Simulation summary

Compound & Functional & Remark & Result \\
\hline
P3121 GeO2(10-10) with a R-3m RbLuO2(0001) overlayer & r²SCAN+rVV10 & - & work of separation W_sep 0.59 J m-2 \\
In(101) coating on C54-type TiSi2(010) & r²SCAN+rVV10 & - & work of separation W_sep 1.67 J m-2; work of adhesion Wad (at most 2γ_metal) 1.03 J m-2; contact angle 0 °; interfacial spacing d 1.84 angstrom \\
Fm-3m HfO2(110) on I-42d SiO2(100) & r²SCAN+rVV10 & - & work of separation W_sep 2.44 J m-2; minimum atom–atom distance between film and substrate 1.62 angstrom; interface dipole Δ -2.79 eV \\
R-3m Th3N4(0001) with a P63mc MgTe(10-10) overlayer & r²SCAN+rVV10 & - & work of separation W_sep 0.794 J m-2; minimum atom–atom distance between film and substrate 2.04 angstrom; interface dipole Δ 1.02 eV \\
Pm-3n W(111) on R-3m Ba2NF(0001) & r²SCAN+rVV10 & this method failed a lab check: work of separation & work of separation W_sep 1.48 J m-2 \\
F-43m AlAs(110) on P31c Si3N4(10-10), fit 2 & r²SCAN+rVV10 & - & work of separation W_sep 1.81 J m-2; minimum atom–atom distance between film and substrate 1.78 angstrom; interface dipole Δ 0.718 eV \\
Cmcm Ta3N5(110) with a R-3c Ga2O3(01-12) overlayer & r²SCAN+rVV10 & - & work of separation W_sep 1.75 J m-2; minimum atom–atom distance between film and substrate 1.87 angstrom; interface dipole Δ -0.28 eV \\
I4/mmm Bi2O2Se(112) with a P63/mmc Ti3Al(10-10) overlayer & r²SCAN+rVV10 & this method failed a lab check: work of separation & work of separation W_sep 3.55 J m-2 \\
Fm-3m MgSe(100) with a P4/nmm AgLaOS(102) overlayer & r²SCAN+rVV10 & - & work of separation W_sep 1.24 J m-2; minimum atom–atom distance between film and substrate 1.97 angstrom; interface dipole Δ -0.18 eV \\
F-43m AlAs(110) with a R-3 CaSnF6(01-12) overlayer & r²SCAN+rVV10 & - & work of separation W_sep 0.677 J m-2; minimum atom–atom distance between film and substrate 1.84 angstrom; interface dipole Δ -1.36 eV \\
Ag(111) coating on ZnWO4(010) & r²SCAN+rVV10 & this method failed a lab check: a work of adhesion's change between two substrates & work of separation W_sep 0.65 J m-2; work of adhesion Wad (at most 2γ_metal) 0.65 J m-2; contact angle 118 ° \\
I4/mmm K2MgH4(001) with an I-4 ZnAl2Te4(100) overlayer & r²SCAN+rVV10 & - & work of separation W_sep 0.13 J m-2; minimum atom–atom distance between film and substrate 3.08 angstrom; interface dipole Δ 0.58 eV \\
NiAl(110) on V-ended V3Si(001) (A15 structure) & r²SCAN+rVV10 & - & work of separation W_sep 3.21 J m-2; work of adhesion Wad (at most 2γ_metal) 3.21 J m-2; interfacial spacing d 1.71 angstrom \\
R-3m KYS2(10-14) with an I4mm Pb2ZrTiO6(110) [perovskite (100)] overlayer & r²SCAN+rVV10 & - & work of separation W_sep 1.57 J m-2; minimum atom–atom distance between film and substrate 2.40 angstrom; interface dipole Δ -0.334 eV \\
P63/mmc Hf(10-11) with a P4/mmm TaRu(101) overlayer & r²SCAN+rVV10 & - & work of separation W_sep 4.33 J m-2; minimum atom–atom distance between film and substrate 2.62 angstrom; contact potential difference (CPD) 0.648 eV \\
I4/mmm Ba2HfS4(001) with a P63/mmc AuSn(10-11) overlayer & r²SCAN+rVV10 & this method failed a lab check: work of separation & work of separation W_sep 0.79 J m-2 \\